Calculated properties

## 2D heterostructure phosphorene/GaTe
HSE06 with r²SCAN's spin-orbit shift results
calculated band gap Eg of GaTe: 2.11 eV
calculated band gap Eg of phosphorene: 1.55 eV

## 2D heterostructure BiI3/In2Se3-down
HSE06 with r²SCAN's spin-orbit shift results
calculated band gap Eg of In2Se3-down: 1.504 eV
calculated band gap Eg of BiI3: 2.164 eV

## 2D heterostructure Mo0.5W0.5S2/PtSeTe
HSE06 with r²SCAN's spin-orbit shift results
calculated band gap Eg of PtSeTe: 1.13 eV
calculated band gap Eg of Mo0.5W0.5S2: 2.05 eV

## 2D heterostructure MoSe2/In2Se3-oct
HSE06 with r²SCAN's spin-orbit shift results
calculated band gap Eg of In2Se3-oct: 1.504 eV
calculated band gap Eg of MoSe2: 1.795 eV

## HfS2 on ZrSSe
HSE06 with r²SCAN's spin-orbit shift results
calculated band gap Eg of ZrSSe: 1.38 eV
calculated band gap Eg of HfS2: 2.01 eV

## 2D heterostructure BiClTe/WSi2N4
HSE06 with r²SCAN's spin-orbit shift results
calculated band gap Eg of WSi2N4: 2.73 eV